Computed values

Calculations on BaGa2O4 (Cmc21) with r²SCAN yield a rms displacement at 298 K (O, a) of 0.107 Å, a rms displacement at 298 K (O, b) of 0.101 Å and a rms displacement at 298 K (O, c) of 0.102 Å. Calculations on orthorhombic Er3Cu4Si4 (erbium copper silicide) (Immm, #71) with r²SCAN yield a rms displacement at 298 K (Er, a) of 0.064 Å, a rms displacement at 298 K (Er, b) of 0.075 Å, a rms displacement at 298 K (Er, c) of 0.064 Å, a rms displacement at 298 K (Cu, a) of 0.090 Å, a rms displacement at 298 K (Cu, b) of 0.078 Å and a rms displacement at 298 K (Cu, c) of 0.098 Å. Calculations on monoclinic Ga1 Ni2 S1 Se2 (Cc, #9) with r²SCAN yield a rms displacement at 298 K (Ni, a) of 0.102 Å, a rms displacement at 298 K (Ni, b) of 0.118 Å, a rms displacement at 298 K (Ni, c) of 0.106 Å, a rms displacement at 298 K (Ga, a) of 0.104 Å, a rms displacement at 298 K (Ga, b) of 0.098 Å and a rms displacement at 298 K (Ga, c) of 0.100 Å. With r2SCAN+U, we obtain for orthorhombic Cr1 O4 Sb1 (Cmmm, #65) a rms displacement at 298 K (O, a) of 0.072 Å, a rms displacement at 298 K (O, b) of 0.075 Å and a rms displacement at 298 K (O, c) of 0.059 Å. Calculations on rhombohedral AgZnF6 (silver zinc fluoride) (R-3, #148) with r²SCAN yield a rms displacement at 298 K (Ag, c) of 0.082 Å, a rms displacement at 298 K (Ag, perpendicular to c) of 0.090 Å, a rms displacement at 298 K (Zn, c) of 0.091 Å, a rms displacement at 298 K (Zn, perpendicular to c) of 0.101 Å, a rms displacement at 298 K (F, c) of 0.128 Å and a rms displacement at 298 K (F, perpendicular to c) of 0.125 Å. With r2SCAN+U, we obtain for La2MgNiO6 (R-3) a rms displacement at 298 K (La, c) of 0.070 Å, a rms displacement at 298 K (La, perpendicular to c) of 0.071 Å, a rms displacement at 298 K (Mg, c) of 0.065 Å, a rms displacement at 298 K (Mg, perpendicular to c) of 0.066 Å, a rms displacement at 298 K (Ni, c) of 0.051 Å and a rms displacement at 298 K (Ni, perpendicular to c) of 0.051 Å. Calculations on trigonal CsW3Cl9 (cesium tungsten chloride) (P-3, #147) with r2SCAN+U+rVV10 yield a rms displacement at 298 K (Cs, c) of 0.170 Å, a rms displacement at 298 K (Cs, perpendicular to c) of 0.149 Å, a rms displacement at 298 K (W, c) of 0.106 Å, a rms displacement at 298 K (W, perpendicular to c) of 0.110 Å, a rms displacement at 298 K (Cl, c) of 0.134 Å and a rms displacement at 298 K (Cl, perpendicular to c) of 0.136 Å. With r²SCAN, we obtain for trigonal BaPdWO6 (barium palladium tungsten oxide) (P312, #149) a rms displacement at 298 K (Ba, c) of 0.085 Å, a rms displacement at 298 K (Ba, perpendicular to c) of 0.112 Å, a rms displacement at 298 K (Pd, c) of 0.091 Å, a rms displacement at 298 K (Pd, perpendicular to c) of 0.072 Å, a rms displacement at 298 K (W, c) of 0.093 Å and a rms displacement at 298 K (W, perpendicular to c) of 0.073 Å. Calculations on monoclinic Cu1 Mg1 O8 Se2 (P21/c, #14) with r²SCAN yield a rms displacement at 298 K (Se, a) of 0.077 Å, a rms displacement at 298 K (Se, b) of 0.070 Å, a rms displacement at 298 K (Se, c) of 0.074 Å, a rms displacement at 298 K (O, a) of 0.106 Å, a rms displacement at 298 K (O, b) of 0.104 Å and a rms displacement at 298 K (O, c) of 0.097 Å. Calculations on rhombohedral Ba3NiO4 (barium nickel oxide) (R-3, #148) with r2SCAN+U yield a rms displacement at 298 K (Ba, c) of 0.097 Å, a rms displacement at 298 K (Ba, perpendicular to c) of 0.093 Å, a rms displacement at 298 K (Ni, c) of 0.101 Å, a rms displacement at 298 K (Ni, perpendicular to c) of 0.087 Å, a rms displacement at 298 K (O, c) of 0.129 Å and a rms displacement at 298 K (O, perpendicular to c) of 0.102 Å. With r²SCAN, we obtain for orthorhombic Al2 As2 Ga2 O9 (Pbam, #55) a rms displacement at 298 K (As, a) of 0.065 Å, a rms displacement at 298 K (As, b) of 0.064 Å, a rms displacement at 298 K (As, c) of 0.067 Å, a rms displacement at 298 K (O, a) of 0.087 Å, a rms displacement at 298 K (O, b) of 0.085 Å and a rms displacement at 298 K (O, c) of 0.089 Å. Calculations on orthorhombic Ho3GaO6 (holmium gallium oxide) (Cmc21, #36) with r²SCAN yield a rms displacement at 298 K (Ho, a) of 0.062 Å, a rms displacement at 298 K (Ho, b) of 0.064 Å, a rms displacement at 298 K (Ho, c) of 0.061 Å, a rms displacement at 298 K (Ga, a) of 0.073 Å, a rms displacement at 298 K (Ga, b) of 0.066 Å and a rms displacement at 298 K (Ga, c) of 0.057 Å. With r2SCAN+rVV10, we obtain for orthorhombic CsTmZnTe3 (cesium thulium zinc telluride) (Cmcm, #63) a rms displacement at 298 K (Cs, a) of 0.144 Å, a rms displacement at 298 K (Cs, b) of 0.141 Å, a rms displacement at 298 K (Cs, c) of 0.180 Å, a rms displacement at 298 K (Tm, a) of 0.101 Å, a rms displacement at 298 K (Tm, b) of 0.130 Å and a rms displacement at 298 K (Tm, c) of 0.104 Å. With r²SCAN, we obtain for orthorhombic AgMg2F5 (silver magnesium fluoride) (Cmcm, #63) a rms displacement at 298 K (Ag, a) of 0.095 Å, a rms displacement at 298 K (Ag, b) of 0.146 Å, a rms displacement at 298 K (Ag, c) of 0.137 Å, a rms displacement at 298 K (Mg, a) of 0.082 Å, a rms displacement at 298 K (Mg, b) of 0.093 Å and a rms displacement at 298 K (Mg, c) of 0.088 Å. With r2SCAN+rVV10, we obtain for tetragonal Ca5 F1 Sb3 (I4/mcm, #140) a rms displacement at 298 K (Ca, c) of 0.113 Å, a rms displacement at 298 K (Ca, perpendicular to c) of 0.113 Å, a rms displacement at 298 K (Sb, c) of 0.102 Å, a rms displacement at 298 K (Sb, perpendicular to c) of 0.097 Å, a rms displacement at 298 K (F, c) of 0.092 Å and a rms displacement at 298 K (F, perpendicular to c) of 0.109 Å. With r²SCAN, we obtain for orthorhombic SrPtIn intermetallic (Pnma, #62) a rms displacement at 298 K (Sr, a) of 0.101 Å, a rms displacement at 298 K (Sr, b) of 0.102 Å, a rms displacement at 298 K (Sr, c) of 0.098 Å, a rms displacement at 298 K (Pt, a) of 0.098 Å, a rms displacement at 298 K (Pt, b) of 0.098 Å and a rms displacement at 298 K (Pt, c) of 0.101 Å. With r²SCAN, we obtain for orthorhombic InAlN2 (indium aluminum nitride) (Pmc21, #26) a rms displacement at 298 K (In, a) of 0.063 Å, a rms displacement at 298 K (In, b) of 0.063 Å, a rms displacement at 298 K (In, c) of 0.067 Å, a rms displacement at 298 K (Al, a) of 0.062 Å, a rms displacement at 298 K (Al, b) of 0.060 Å and a rms displacement at 298 K (Al, c) of 0.061 Å. Calculations on NiAs-type AlAs (P63/mmc) with r²SCAN yield a rms displacement at 298 K (Al, c) of 0.095 Å, a rms displacement at 298 K (Al, perpendicular to c) of 0.101 Å, a rms displacement at 298 K (As, c) of 0.090 Å and a rms displacement at 298 K (As, perpendicular to c) of 0.080 Å. With r2SCAN+rVV10, we obtain for Li2BeSiTe4 (I-4) a rms displacement at 298 K (Li, c) of 0.184 Å, a rms displacement at 298 K (Li, perpendicular to c) of 0.154 Å, a rms displacement at 298 K (Be, c) of 0.125 Å, a rms displacement at 298 K (Be, perpendicular to c) of 0.128 Å, a rms displacement at 298 K (Si, c) of 0.108 Å and a rms displacement at 298 K (Si, perpendicular to c) of 0.111 Å. Calculations on orthorhombic La2Rh3Sn5 intermetallic (Ibam, #72) with r²SCAN yield a rms displacement at 298 K (Sn, a) of 0.087 Å, a rms displacement at 298 K (Sn, b) of 0.088 Å and a rms displacement at 298 K (Sn, c) of 0.087 Å. Calculations on clinopyroxene NaScGe2O6 with r²SCAN yield a rms displacement at 298 K (Na, a) of 0.158 Å, a rms displacement at 298 K (Na, b) of 0.113 Å, a rms displacement at 298 K (Na, c) of 0.131 Å, a rms displacement at 298 K (Sc, a) of 0.071 Å, a rms displacement at 298 K (Sc, b) of 0.072 Å and a rms displacement at 298 K (Sc, c) of 0.072 Å. With r2SCAN+U, we obtain for orthorhombic Sr3AcMn2O8 (strontium actinium manganese oxide) (Amm2, #38) a rms displacement at 298 K (Sr, a) of 0.082 Å, a rms displacement at 298 K (Sr, b) of 0.082 Å, a rms displacement at 298 K (Sr, c) of 0.066 Å, a rms displacement at 298 K (Mn, a) of 0.061 Å, a rms displacement at 298 K (Mn, b) of 0.061 Å and a rms displacement at 298 K (Mn, c) of 0.062 Å. Calculations on double perovskite Sr2NdTaO6 with r²SCAN yield a rms displacement at 298 K (Ta, a) of 0.059 Å, a rms displacement at 298 K (Ta, b) of 0.058 Å, a rms displacement at 298 K (Ta, c) of 0.058 Å, a rms displacement at 298 K (O, a) of 0.094 Å, a rms displacement at 298 K (O, b) of 0.095 Å and a rms displacement at 298 K (O, c) of 0.097 Å. Calculations on perovskite SrIrO3 (Pnma) with r²SCAN yield a rms displacement at 298 K (Sr, a) of 0.088 Å, a rms displacement at 298 K (Sr, b) of 0.079 Å, a rms displacement at 298 K (Sr, c) of 0.084 Å, a rms displacement at 298 K (Ir, a) of 0.056 Å, a rms displacement at 298 K (Ir, b) of 0.054 Å and a rms displacement at 298 K (Ir, c) of 0.056 Å. Calculations on orthorhombic MnGaB (manganese gallium boride) (Cmmm, #65) with r²SCAN yield a rms displacement at 298 K (B, a) of 0.059 Å, a rms displacement at 298 K (B, b) of 0.078 Å and a rms displacement at 298 K (B, c) of 0.069 Å. With r2SCAN+U, we obtain for monoclinic Ca2HfWO6 (calcium hafnium tungsten oxide) (P21/c, #14) a rms displacement at 298 K (W, a) of 0.053 Å, a rms displacement at 298 K (W, b) of 0.050 Å, a rms displacement at 298 K (W, c) of 0.053 Å, a rms displacement at 298 K (O, a) of 0.082 Å, a rms displacement at 298 K (O, b) of 0.081 Å and a rms displacement at 298 K (O, c) of 0.084 Å. Calculations on orthorhombic B2 Cl2 Er2 O5 (Pbam, #55) with r²SCAN yield a rms displacement at 298 K (Er, a) of 0.072 Å, a rms displacement at 298 K (Er, b) of 0.069 Å, a rms displacement at 298 K (Er, c) of 0.116 Å, a rms displacement at 298 K (B, a) of 0.075 Å, a rms displacement at 298 K (B, b) of 0.073 Å and a rms displacement at 298 K (B, c) of 0.124 Å. Calculations on Li2TaNbO6 (R3) with r²SCAN yield a rms displacement at 298 K (Li, c) of 0.134 Å, a rms displacement at 298 K (Li, perpendicular to c) of 0.113 Å, a rms displacement at 298 K (Ta, c) of 0.056 Å, a rms displacement at 298 K (Ta, perpendicular to c) of 0.060 Å, a rms displacement at 298 K (Nb, c) of 0.058 Å and a rms displacement at 298 K (Nb, perpendicular to c) of 0.061 Å. Calculations on hexagonal Ba3Rh2ZrO9 (barium rhodium zirconium oxide) (P63/mmc, #194) with r²SCAN yield a rms displacement at 298 K (O, c) of 0.085 Å and a rms displacement at 298 K (O, perpendicular to c) of 0.086 Å. With r²SCAN, we obtain for tetragonal Cs1 H4 N2 O2 P1 (P43212, #96) a rms displacement at 298 K (N, c) of 0.144 Å, a rms displacement at 298 K (N, perpendicular to c) of 0.150 Å, a rms displacement at 298 K (H, c) of 0.198 Å and a rms displacement at 298 K (H, perpendicular to c) of 0.190 Å. Calculations on rhombohedral K2BaCr2O8 (potassium barium chromium oxide) (R-3m, #166) with r²SCAN yield a rms displacement at 298 K (K, c) of 0.120 Å, a rms displacement at 298 K (K, perpendicular to c) of 0.134 Å, a rms displacement at 298 K (Ba, c) of 0.092 Å, a rms displacement at 298 K (Ba, perpendicular to c) of 0.208 Å, a rms displacement at 298 K (Cr, c) of 0.099 Å and a rms displacement at 298 K (Cr, perpendicular to c) of 0.105 Å. With r²SCAN, we obtain for tetragonal Ag6 Cr1 O8 Si1 (I41/amd, #141) a rms displacement at 298 K (Ag, c) of 0.117 Å, a rms displacement at 298 K (Ag, perpendicular to c) of 0.119 Å, a rms displacement at 298 K (Cr, c) of 0.092 Å, a rms displacement at 298 K (Cr, perpendicular to c) of 0.091 Å, a rms displacement at 298 K (Si, c) of 0.088 Å and a rms displacement at 298 K (Si, perpendicular to c) of 0.085 Å.